Computed values

Task: estimate the r²SCAN+rVV10 result for LiSr2InBr6 in R3, #146.
Answer: volume of the conventional unit cell (hexagonal axes) 1016 Å³, number of atoms in the cell 30 and volume per atom 33.85 Å³

Task: estimate the DFT-r2SCAN result for calcium titanium trioxide (CaTiO3) in R-3, #148.
Answer: unit cell volume (hexagonal axes, Z = 6) 363.0 Å³

Q: What does DFT-PBEsol give for TaTi3Ge4Si4 in C2?
A: The unit-cell volume is 353.6 Å³ and the number of atoms in the cell is 24.

Q: What does PET-OMat-S (machine-learned potential) give for MgCuO2 in Pmn2_1, #31?
A: The unit cell volume is 95.82 Å³ and the number of formula units Z is 2.